{"formula": "Nb-Mo-Cu-Al compound NbMo4CuAl2", "sg": "Pm", "xc": "PBEsol", "unit cell volume [Å³]": 120.1, "number of atoms in the cell": 8}